Computed values

Within SG4, Mg2Ta2O7 (space group C2/m) is found to have a unit cell volume (22 atoms) of 298.5 Å³.
Within r²SCAN+U, SrInPuBr6 (space group P-31c) is found to have a unit cell volume of 710.3 Å³, a number of formula units Z of 2 and a volume per atom of 39.46 Å³.
W2Mo (space group Fmmm) was studied in r²SCAN, where its unit cell volume (12 atoms) equals 189.8 Å³.
Ti2WSi3Ge3 (space group C2) was studied in PET-OMAD-S (machine-learned potential), where its unit cell volume (18 atoms) equals 258.8 Å³.
Within PBEsol, YCo2Si2 (space group I4/mmm) is found to have a unit cell volume of 142.7 Å³ and a number of atoms in the cell of 10.
ScRh2CuB (space group P4/mmm) was studied in PBEsol, where its unit cell volume (Z = 1) equals 66.08 Å³ and its volume per atom equals 13.22 Å³.
Rb3OI (space group Pm-3m) was studied in r²SCAN, where its unit cell volume (Z = 1) equals 173.4 Å³.
Within PBEsol, Nb6InSn (space group Pm-3) is found to have a unit cell volume of 145.2 Å³ and a number of formula units Z of 1.